* monoclinic Al2(SO4)(OH)3Cl·6H2O(11-1) surface in #15, terminated by O (out of OH2) over H, 2 H (out of OH2) and H, from the bulk band edges: r2SCAN+rVV10 E_vac − E_VBM 7.98 eV
* C20H28N4NiO14 in P-1, (1-10) surface, ending in H over H2N (out of CH4ON), 2 C (out of C4H), C2H (out of C4H), CH2O (out of CH4ON), HO and N, from the bulk band edges: r2SCAN+rVV10 E_vac − E_VBM 4.78 eV
* cubic Ru2SiTi(111) surface in #225, terminated by a half layer of Ti over Ru, from the bulk band edges: hybrid DFT (HSE06) E_vac − E_VBM 3.02 eV
* β-MoSi2(10-10) surface in #180, terminated by a half layer of Mo over 2 Si, from the bulk band edges: DFT (r2SCAN) E_vac − E_VBM 3.76 eV